DFT results

Within r²SCAN, KLuMg6Se4S4 [P-3m1] is found to have a conventional cell volume (16 atoms) of 397.4 Å³ and a volume per atom of 24.84 Å³.
OsGe [#198] was studied in GGA-PBEsol, where its conventional cell volume equals 116.7 Å³ and its number of atoms in the cell equals 8.